formula	symmetry	theory	result
Rb3InTeI4	R3m	r²SCAN	volume of the unit cell (hexagonal axes, Z = 3) 1490 Å³; volume per atom 55.17 Å³
orthorhombic Co3Ni2Ru5	Amm2	GGA-PBEsol	cell volume V (Z = 2) 237.3 Å³